Computed values

1. Cd3STe2 (Imm2): r2SCAN+rVV10 cell volume (12 atoms) 374.5 Å³
2. CrS4Se2W2 (P3m1): rVV10 volume of the conventional unit cell (9 atoms) 174.6 Å³
3. HgZnSeTe (P3m1): Stillinger-Weber (force field) unit-cell volume (4 atoms) 112.9 Å³
4. GeIn2Li2Se6 (Cc): DFT (r2SCAN) unit cell volume (Z = 4) 1167 Å³
5. C2LaRu (Cmcm): PET-OMat-S (machine-learned potential) unit cell volume 232.0 Å³, number of formula units Z 4
6. Ni9O8Cl2 (R-3m): DFT (r2SCAN) conventional cell volume (hexagonal axes, 57 atoms) 599.1 Å³
7. AlN2W (P-3m1): DFT (PBE) volume of the conventional unit cell (Z = 1) 37.44 Å³
8. BaYSe2F (P4/mmm): mBEEF unit cell volume (Z = 1) 137.7 Å³
9. Al4Co5Pb (P4/mmm): DFT (PBEsol) unit-cell volume (Z = 1) 123.5 Å³
10. Mg4IrCuGe2 (P-6m2): r2SCAN+SOC cell volume 137.9 Å³, number of formula units Z 1
11. LaCr2SiGeC (P4mm): vdW-DF2 unit cell volume (Z = 1) 96.87 Å³
12. GeSc2Te4 (I-4m2): DFT (PBEsol) volume of the unit cell (14 atoms) 389.7 Å³
13. Ag2CdS4Si (Pmn21): DFT (r2SCAN) unit-cell volume 355.9 Å³, number of atoms in the cell 16
14. tetragonal diplatinum silicide: DFT (r2SCAN) unit-cell volume (6 atoms) 92.89 Å³, volume per atom 15.48 Å³
15. P2Ru2S (P21/c): r2SCAN+rVV10 conventional cell volume (Z = 8) 578.0 Å³
16. Br4CaMg (P2/m): r2SCAN+rVV10 volume of the conventional unit cell 175.8 Å³, number of formula units Z 1
17. BaBiK (F-43m): PET-OMat-S+D3(BJ) (machine-learned potential) volume of the conventional unit cell (12 atoms) 571.7 Å³, volume per atom 47.64 Å³
18. WMoTe4 (P-6m2): PBE+D3(BJ) unit-cell volume 145.2 Å³, number of formula units Z 1
19. Ti3Nb2Cu5 (P3m1): PET-OMat-S (machine-learned potential) volume of the conventional unit cell (10 atoms) 150.5 Å³
20. lutetium(III) phosphate (P4/nbm): DFT (r2SCAN) unit cell volume 125.0 Å³, number of formula units Z 2, volume per atom 10.42 Å³
21. boron nitride (P-6m2): rev-vdW-DF2 volume of the conventional unit cell 35.35 Å³, number of formula units Z 2
22. Y5Sc3As2P6 (R-3m): DFT (PBEsol) unit cell volume (hexagonal axes) 1007 Å³, number of formula units Z 3
23. AgAsGa2Te2 (I-4m2): WC volume of the unit cell 333.3 Å³, number of atoms in the cell 12, volume per atom 27.77 Å³
24. A15 trichromium silicide: AM05 conventional cell volume (8 atoms) 88.80 Å³, volume per atom 11.10 Å³
25. PtPd2Tl (P4/mmm): MACE-MPA-0 (machine-learned potential) unit-cell volume 69.49 Å³, number of atoms in the cell 4
26. PdPt3Si2Y2 (P3m1): PET-OMAD-S (machine-learned potential) cell volume 142.1 Å³, number of formula units Z 1, volume per atom 17.76 Å³
27. Sc2InGaAl2N6 (C2): PET-OMat-S (machine-learned potential) unit cell volume (24 atoms) 252.8 Å³
28. AcHO2 (P21): SevenNet-l3i5 (machine-learned potential) (remark: doubtful) unit-cell volume 118.6 Å³, number of formula units Z 2
29. Cu16Cd8Sn7TcTe24Se8 (Cm): r2SCAN+rVV10 cell volume V (128 atoms) 3584 Å³
30. Pd2Sb2Y (P4/nmm): PET-MAD-S 1.6 (machine-learned potential) unit-cell volume (Z = 2) 221.2 Å³
31. MoO8Ta2 (Cmm2): PET-OMat-S (machine-learned potential) volume of the conventional unit cell 311.1 Å³, number of atoms in the cell 22
32. FeNbO4 (C2/m): DFT (r2SCAN) unit cell volume 305.5 Å³, number of atoms in the cell 24